DFT results

formula & space group & system & functional & remark & result \\
\hline
SrMg$_2$Ga$_2$N$_4$ & Cm, monoclinic & - & DFT-r2SCAN & without LO-TO splitting & highest-frequency Γ mode without LO–TO splitting 724 cm-1 \\
Ag$_2$ZnSiSSe$_3$ & Cm, monoclinic & Cm site ordering, fraction of unlike pairs = 50% & DFT-HSE06 & - & calculated band gap 1.93 eV \\